Computed values

When Ba3Sr2Si2N6 (space group C2/c) is calculated with DFT-r2SCAN, the vibrational free energy F_vib at T = 50 K is 61 meV/atom, the vibrational free energy F_vib at T = 100 K is 58 meV/atom, the vibrational free energy F_vib at T = 200 K is 44 meV/atom, the vibrational free energy F_vib at T = 298 K is 23 meV/atom, the vibrational free energy F_vib at T = 600 K is -80 meV/atom and the vibrational free energy F_vib at T = 1000 K is -272 meV/atom.
When CoInTeO6 (space group P312) is calculated with r2SCAN+U, the vibrational free energy F_vib at T = 50 K is 78 meV/atom, the vibrational free energy F_vib at T = 100 K is 77 meV/atom, the vibrational free energy F_vib at T = 200 K is 71 meV/atom, the vibrational free energy F_vib at T = 298 K is 58 meV/atom, the vibrational free energy F_vib at T = 600 K is -15 meV/atom and the vibrational free energy F_vib at T = 1000 K is -166 meV/atom.
When CoTe6O13 (space group P-1) is calculated with r2SCAN+U, the vibrational free energy F_vib at T = 50 K is 60 meV/atom, the vibrational free energy F_vib at T = 100 K is 58 meV/atom, the vibrational free energy F_vib at T = 200 K is 46 meV/atom, the vibrational free energy F_vib at T = 298 K is 26 meV/atom, the vibrational free energy F_vib at T = 600 K is -73 meV/atom and the vibrational free energy F_vib at T = 1000 K is -259 meV/atom.
We ran DFT-r2SCAN on HfRh (space group Pm-3m) and found that its vibrational free energy F_vib at T = 50 K is 17 meV/atom, its vibrational free energy F_vib at T = 100 K is 9 meV/atom, its vibrational free energy F_vib at T = 200 K is -21 meV/atom, its vibrational free energy F_vib at T = 298 K is -63 meV/atom, its vibrational free energy F_vib at T = 600 K is -237 meV/atom and its vibrational free energy F_vib at T = 1000 K is -527 meV/atom.
When KSbO3-type Bi3Ru3O11 is calculated with DFT-r2SCAN, the vibrational free energy F_vib at T = 50 K is 62 meV/atom, the vibrational free energy F_vib at T = 100 K is 60 meV/atom, the vibrational free energy F_vib at T = 200 K is 48 meV/atom, the vibrational free energy F_vib at T = 298 K is 29 meV/atom, the vibrational free energy F_vib at T = 600 K is -65 meV/atom and the vibrational free energy F_vib at T = 1000 K is -246 meV/atom.
We ran r2SCAN+rVV10 on BiSbTe (space group Pnma) and found that its vibrational free energy F_vib at T = 50 K is 14 meV/atom, its vibrational free energy F_vib at T = 100 K is 4 meV/atom, its vibrational free energy F_vib at T = 200 K is -30 meV/atom, its vibrational free energy F_vib at T = 298 K is -76 meV/atom, its vibrational free energy F_vib at T = 600 K is -263 meV/atom and its vibrational free energy F_vib at T = 1000 K is -571 meV/atom.
When GaP3O9 (space group P2_1/c) is calculated with DFT-r2SCAN, the vibrational free energy F_vib at T = 50 K is 102 meV/atom, the vibrational free energy F_vib at T = 100 K is 100 meV/atom, the vibrational free energy F_vib at T = 200 K is 94 meV/atom, the vibrational free energy F_vib at T = 298 K is 82 meV/atom, the vibrational free energy F_vib at T = 600 K is 14 meV/atom and the vibrational free energy F_vib at T = 1000 K is -125 meV/atom.
We ran DFT-r2SCAN on AgIrS2 (space group P2_1/m) and found that its vibrational free energy F_vib at T = 50 K is 42 meV/atom, its vibrational free energy F_vib at T = 100 K is 38 meV/atom, its vibrational free energy F_vib at T = 200 K is 20 meV/atom, its vibrational free energy F_vib at T = 298 K is -7 meV/atom, its vibrational free energy F_vib at T = 600 K is -130 meV/atom and its vibrational free energy F_vib at T = 1000 K is -351 meV/atom.
We ran r2SCAN+U on SrGeMoO5 (space group C2/c) and found that its vibrational free energy F_vib at T = 50 K is 66 meV/atom, its vibrational free energy F_vib at T = 100 K is 65 meV/atom, its vibrational free energy F_vib at T = 200 K is 55 meV/atom, its vibrational free energy F_vib at T = 298 K is 38 meV/atom, its vibrational free energy F_vib at T = 600 K is -50 meV/atom and its vibrational free energy F_vib at T = 1000 K is -223 meV/atom.
We ran DFT-r2SCAN on Zr3Cu4Si6 (space group I4/mmm) and found that its vibrational free energy F_vib at T = 50 K is 43 meV/atom, its vibrational free energy F_vib at T = 100 K is 42 meV/atom, its vibrational free energy F_vib at T = 200 K is 29 meV/atom, its vibrational free energy F_vib at T = 298 K is 7 meV/atom, its vibrational free energy F_vib at T = 600 K is -101 meV/atom and its vibrational free energy F_vib at T = 1000 K is -303 meV/atom.
We ran DFT-r2SCAN on Ca2Si9B36C (space group Cm) and found that its vibrational free energy F_vib at T = 50 K is 112 meV/atom, its vibrational free energy F_vib at T = 100 K is 111 meV/atom, its vibrational free energy F_vib at T = 200 K is 109 meV/atom, its vibrational free energy F_vib at T = 298 K is 102 meV/atom, its vibrational free energy F_vib at T = 600 K is 55 meV/atom and its vibrational free energy F_vib at T = 1000 K is -56 meV/atom.
When Cr-jarosite KCr3(SO4)2(OH)6 is calculated with r2SCAN+U, the vibrational free energy F_vib at T = 50 K is 140 meV/atom, the vibrational free energy F_vib at T = 100 K is 139 meV/atom, the vibrational free energy F_vib at T = 200 K is 133 meV/atom, the vibrational free energy F_vib at T = 298 K is 122 meV/atom, the vibrational free energy F_vib at T = 600 K is 59 meV/atom and the vibrational free energy F_vib at T = 1000 K is -71 meV/atom.
We ran DFT-r2SCAN on otavite (CdCO3) and found that its vibrational free energy F_vib at T = 50 K is 98 meV/atom, its vibrational free energy F_vib at T = 100 K is 96 meV/atom, its vibrational free energy F_vib at T = 200 K is 86 meV/atom, its vibrational free energy F_vib at T = 298 K is 69 meV/atom, its vibrational free energy F_vib at T = 600 K is -13 meV/atom and its vibrational free energy F_vib at T = 1000 K is -172 meV/atom.
We ran DFT-r2SCAN on Cs2NaErF6 (space group Fm-3m) and found that its vibrational free energy F_vib at T = 50 K is 34 meV/atom, its vibrational free energy F_vib at T = 100 K is 29 meV/atom, its vibrational free energy F_vib at T = 200 K is 9 meV/atom, its vibrational free energy F_vib at T = 298 K is -22 meV/atom, its vibrational free energy F_vib at T = 600 K is -158 meV/atom and its vibrational free energy F_vib at T = 1000 K is -397 meV/atom.
When ThMn2Ge2 (space group I4/mmm) is calculated with DFT-r2SCAN, the vibrational free energy F_vib at T = 50 K is 30 meV/atom, the vibrational free energy F_vib at T = 100 K is 26 meV/atom, the vibrational free energy F_vib at T = 200 K is 6 meV/atom, the vibrational free energy F_vib at T = 298 K is -24 meV/atom, the vibrational free energy F_vib at T = 600 K is -160 meV/atom and the vibrational free energy F_vib at T = 1000 K is -400 meV/atom.
When Mg5NiO6 (space group C2/m) is calculated with r2SCAN+U, the vibrational free energy F_vib at T = 50 K is 72 meV/atom, the vibrational free energy F_vib at T = 100 K is 72 meV/atom, the vibrational free energy F_vib at T = 200 K is 67 meV/atom, the vibrational free energy F_vib at T = 298 K is 56 meV/atom, the vibrational free energy F_vib at T = 600 K is -13 meV/atom and the vibrational free energy F_vib at T = 1000 K is -161 meV/atom.
We ran DFT-r2SCAN on KVO2(SeO4)·3H2O (space group P2_1) and found that its vibrational free energy F_vib at T = 50 K is 152 meV/atom, its vibrational free energy F_vib at T = 100 K is 150 meV/atom, its vibrational free energy F_vib at T = 200 K is 141 meV/atom, its vibrational free energy F_vib at T = 298 K is 127 meV/atom, its vibrational free energy F_vib at T = 600 K is 54 meV/atom and its vibrational free energy F_vib at T = 1000 K is -89 meV/atom.
We ran DFT-r2SCAN on K2VO2(PO4) (space group P2_1/c) and found that its vibrational free energy F_vib at T = 50 K is 75 meV/atom, its vibrational free energy F_vib at T = 100 K is 73 meV/atom, its vibrational free energy F_vib at T = 200 K is 60 meV/atom, its vibrational free energy F_vib at T = 298 K is 40 meV/atom, its vibrational free energy F_vib at T = 600 K is -56 meV/atom and its vibrational free energy F_vib at T = 1000 K is -236 meV/atom.
We ran r2SCAN+rVV10 on RbHoSe2 (space group R-3m) and found that its vibrational free energy F_vib at T = 50 K is 20 meV/atom, its vibrational free energy F_vib at T = 100 K is 14 meV/atom, its vibrational free energy F_vib at T = 200 K is -13 meV/atom, its vibrational free energy F_vib at T = 298 K is -51 meV/atom, its vibrational free energy F_vib at T = 600 K is -213 meV/atom and its vibrational free energy F_vib at T = 1000 K is -488 meV/atom.
When gray As is calculated with r2SCAN+rVV10, the vibrational free energy F_vib at T = 50 K is 28 meV/atom, the vibrational free energy F_vib at T = 100 K is 23 meV/atom, the vibrational free energy F_vib at T = 200 K is 2 meV/atom, the vibrational free energy F_vib at T = 298 K is -31 meV/atom, the vibrational free energy F_vib at T = 600 K is -173 meV/atom and the vibrational free energy F_vib at T = 1000 K is -422 meV/atom.
We ran DFT-r2SCAN on rock-salt YP and found that its vibrational free energy F_vib at T = 50 K is 38 meV/atom, its vibrational free energy F_vib at T = 100 K is 36 meV/atom, its vibrational free energy F_vib at T = 200 K is 21 meV/atom, its vibrational free energy F_vib at T = 298 K is -3 meV/atom, its vibrational free energy F_vib at T = 600 K is -120 meV/atom and its vibrational free energy F_vib at T = 1000 K is -334 meV/atom.
We ran DFT-r2SCAN on KCu3S2 (space group C2/m) and found that its vibrational free energy F_vib at T = 50 K is 28 meV/atom, its vibrational free energy F_vib at T = 100 K is 22 meV/atom, its vibrational free energy F_vib at T = 200 K is 0.0 meV/atom, its vibrational free energy F_vib at T = 298 K is -34 meV/atom, its vibrational free energy F_vib at T = 600 K is -181 meV/atom and its vibrational free energy F_vib at T = 1000 K is -435 meV/atom.
When TlSe-type KInS2 is calculated with DFT-r2SCAN, the vibrational free energy F_vib at T = 50 K is 31 meV/atom, the vibrational free energy F_vib at T = 100 K is 26 meV/atom, the vibrational free energy F_vib at T = 200 K is 5 meV/atom, the vibrational free energy F_vib at T = 298 K is -26 meV/atom, the vibrational free energy F_vib at T = 600 K is -165 meV/atom and the vibrational free energy F_vib at T = 1000 K is -409 meV/atom.
When Ba2ScAlTe5 (space group Cmc21) is calculated with r2SCAN+rVV10, the vibrational free energy F_vib at T = 50 K is 21 meV/atom, the vibrational free energy F_vib at T = 100 K is 13 meV/atom, the vibrational free energy F_vib at T = 200 K is -15 meV/atom, the vibrational free energy F_vib at T = 298 K is -55 meV/atom, the vibrational free energy F_vib at T = 600 K is -221 meV/atom and the vibrational free energy F_vib at T = 1000 K is -501 meV/atom.